Calculated properties

Li2CaNpF8 (C2) by r²SCAN => volume of the unit cell (24 atoms) 295.7 Å³, volume per atom 12.32 Å³
CuAuK2S2 (C2/m) by PBEsol => unit cell volume 342.6 Å³, number of atoms in the cell 12, volume per atom 28.55 Å³